- LuCuO₂ in P6₃/mmc: r2SCAN+D3(BJ)-ATM unit cell volume (Z = 2) 114.9 Å³, volume per atom 14.36 Å³
- niobium: DFT (LDA) unit cell volume 34.02 Å³, number of atoms in the cell 2
- Li₈SbAsV₂O₁₂ in C2: PET-OMat-S (machine-learned potential) (remark: not the ground state) unit-cell volume 450.3 Å³, number of formula units Z 2, volume per atom 9.381 Å³
- MgZn₂O₃ in P6₃mc: DFT (PBE) cell volume 147.9 Å³, number of formula units Z 2
- epsilon-tantalum nitride in P-62m: PET-OMat-S (machine-learned potential) conventional cell volume 69.33 Å³, number of atoms in the cell 6
- TaV₄Mo₃ in P4/mmm: DFT (PBEsol) volume of the unit cell (8 atoms) 114.4 Å³, volume per atom 14.30 Å³
- Ga3Li in Pm-3m: PET-OMAD-S (machine-learned potential) cell volume 63.46 Å³, number of formula units Z 1
- Cd₂AsI in P3m1: r2SCAN+rVV10 volume of the unit cell (Z = 1) 132.1 Å³
- Cs₄BiAsSb₄ in Fmm2: DFT (PBEsol) unit-cell volume (40 atoms) 1827 Å³
- NbWTe₄ in Pmn2₁: DFT (PBE) unit cell volume (Z = 2) 330.7 Å³
- Co₂GeO₅ in C2/c: r2SCAN+U cell volume 289.0 Å³, number of atoms in the cell 32, volume per atom 9.030 Å³
- Mg₂Hg₃Zn₂Se₇ in R3m: DFT (PBEsol) conventional cell volume (hexagonal axes, 42 atoms) 1103 Å³, volume per atom 26.26 Å³
- MoMn₃As₃ in C2/m: r2SCAN+rVV10 unit-cell volume (112 atoms) 1845 Å³
- YSc₂AlN₄ in I-4m2: DFT (PBE) volume of the conventional unit cell 189.1 Å³, number of formula units Z 2
- Co5Ga6 in Immm: DFT (PBEsol) unit cell volume (Z = 2) 268.2 Å³, volume per atom 12.19 Å³
- BaB2Se4 in Cccm: r2SCAN+rVV10 unit-cell volume 681.0 Å³, number of atoms in the cell 28
- CaLaSn₂O₆ in R32: SevenNet-l3i5 (machine-learned potential) unit cell volume (hexagonal axes) 425.1 Å³, number of atoms in the cell 30, volume per atom 14.17 Å³
- CSi7 in R3: GFN1-xTB (tight binding) volume of the unit cell (hexagonal axes, 24 atoms) 416.2 Å³
- BaMnAlIn₂ in P4/mmm: PET-OMat-S (machine-learned potential) unit cell volume (5 atoms) 127.1 Å³
- Ga3AlSb4 in R3m: DFT (PBE) cell volume (hexagonal axes) 733.5 Å³, number of formula units Z 3
- half-Heusler MgPdSb: DFT (r2SCAN) unit cell volume 250.7 Å³, number of formula units Z 4
- Er₄Eu₂Al₂Si₇ in C2/m: PBE+U unit cell volume 621.9 Å³, number of atoms in the cell 30
- Y₂NiRh₄As₃ in P-4m2: DFT (r2SCAN) volume of the unit cell (Z = 1) 170.3 Å³, volume per atom 17.03 Å³
- Al3B5N8 in P3m1: PBE+D3(BJ) volume of the unit cell 155.7 Å³, number of formula units Z 1
- HfTc₂O₆ in C2/m: DFT (r2SCAN) conventional cell volume 203.4 Å³, number of formula units Z 2, volume per atom 11.30 Å³
- barium phosphide in Pnma: r2SCAN+rVV10 volume of the conventional unit cell 696.0 Å³, number of formula units Z 4, volume per atom 34.80 Å³
- Ca2Au4SnGe3 in P-4m2: DFT (r2SCAN) unit cell volume 214.0 Å³, number of formula units Z 1
- ordered Hf₀.₅Zr₀.₅B in Amm2: BEEF-vdW cell volume 106.0 Å³, number of atoms in the cell 8
- Ta2Nb3 in I4/mmm: PET-OMat-S (machine-learned potential) unit cell volume 182.7 Å³, number of atoms in the cell 10
- MgZrZn in P4/nmm: r2SCAN+rVV10 volume of the conventional unit cell (6 atoms) 115.9 Å³
- TiBiTe2 in P-6m2: DFT (PBEsol) unit-cell volume (4 atoms) 112.3 Å³, volume per atom 28.08 Å³
- Si4C2SnGe in I-4: DFT (PBEsol) volume of the unit cell 252.1 Å³, number of formula units Z 2, volume per atom 15.76 Å³